Computed values

| formula | space group | method | unit cell volume [Å³] | number of formula units Z |
|---|---|---|---|---|
| orthorhombic In3AlSb4 | Pmm2 | GGA-PBE | 278.8 | 1 |